Simulation summary

SrTaAsO$_6$ (space group #149) by r2SCAN => elastic constant C$_{11}$ 259 GPa, elastic constant C$_{12}$ 128 GPa, elastic constant C$_{13}$ 57.1 GPa, elastic constant C$_{33}$ 119 GPa, elastic constant C$_{44}$ 41.8 GPa, elastic constant C$_{15}$ 19.4 GPa
CaHgUBr$_6$ (space group #163) by r²SCAN+rVV10 shifted to the HSE06 gap => long-wavelength index of refraction 1.85, high-frequency dielectric constant 3.41, real refractive index (589 nm) 1.93, static electronic birefringence 0.016, optical birefringence at 589 nm 0.008, direct-transition absorption onset at α = 1 × 10⁴ cm⁻¹ 1.90 eV
AcZnPa2N5 (space group I4/mcm) by r²SCAN + spin-orbit coupling => energy separation of the spin-split valence bands 0.00 meV, valence-band spin-splitting strength α$_v$ 0.00 eV Å, CB spin splitting 0.00 meV, spin-splitting coefficient α for conduction electrons 0.00 eV Å
Sc$_5$Te$_8$ (space group #12) by r²SCAN+rVV10 => density of states at the Fermi level 0.28 per eV per atom
Zn10PbSn (space group I41/amd), (100) surface by r2SCAN => E$_{surf}$ 0.52 J/m^2
TlRe3Se4Cl2 (space group P-1), at 300 K by r²SCAN+rVV10 => lattice thermal conductivity κ$_L$ in the a direction 0.89 W/m-K, lattice thermal conductivity along the b axis 0.43 W/m-K, phonon thermal conductivity parallel to c 0.46 W/m-K
CaC2-type ytterbium dicarbide by r2SCAN => magnetic moment per atom 0.08 Bohr magnetons per atom
MgPt5Ga (space group P4/mmm), Al substituting for Ga, 1 in 4 by v2-sregTM => near-Fermi-level density of states (DOS, window half-width ≈ 0.4 eV) 0.729 states/eV per atom
Cd0.25Mg0.75S0.9375Se0.0625/Zn0.5625Cd0.4375S0.875Se0.125 on GaAs(110) by HSE06 + spin-orbit coupling => conduction band step from the first layer to the second layer -0.539 eV, valence band step from the second layer to the first layer -0.619 eV, calculated band gap E$_g$ of the first layer 3.606 eV, calculated band gap E$_g$ of the second layer 2.448 eV
NaH$_2$Cl$_3$ (space group #11) by r²SCAN+rVV10 => volume per atom 20.1 A^3/atom
CaLaPd$_4$In$_2$ (space group #187) by r2SCAN => formation enthalpy -0.78 eV per atom
BaV$_2$O$_6$·H$_2$O (space group #19) by MS2 => elastic constant C$_{33}$ 34.7 GPa, elastic constant C$_{44}$ 12.9 GPa, elastic constant C$_{66}$ 25.8 GPa